r2SCAN meta-GGA predicts that TiTaW6 (P4/mmm) has a states at Fermi level with spin-orbit coupling of 0.52 per eV per atom and a cohesive energy with spin-orbit coupling of 7.28 eV/atom.

r2SCAN meta-GGA gives U4Tc7Ge6 (Im-3m) a states at Fermi level with spin-orbit coupling of 0.66 per eV per atom.

r2SCAN meta-GGA predicts that Ba5Pt2Ge (I4/mcm) has a states at Fermi level with spin-orbit coupling of 0.73 per eV per atom.

r2SCAN meta-GGA predicts that ScZrRhAu (P4mm) has a states at Fermi level with spin-orbit coupling of 0.82 per eV per atom.